Computed values

formula, symmetry, theory, volume-normalized absorption cross section of a small nanosphere in water (400–700 nm) [μm²/μm³], volume-normalized absorption cross section of a small nanosphere in water (700–1350 nm) [μm²/μm³]
La2ReOs2B5, C2, DFT (r2SCAN), 11, 3.9
monoclinic InPd₆Sr₂Si, C2/m, DFT (r2SCAN), 19, 7.9
rhombohedral Al₄IrYGe₂, R3̄m, DFT (r2SCAN), 14, 4.0
Hf2BiP, R3m, DFT (r2SCAN), 13, 4.7
LaPd2SnBi, P4/nmm, DFT (r2SCAN), 20, 8.1
GeTe, R-3m, r2SCAN+rVV10, 5.8, 1.8
pyrite-type osmium diselenide, -, DFT (r2SCAN), 4.9, 0.39
tetragonal CuCoY₂C, P4/mmm, DFT (r2SCAN), 17, 8.3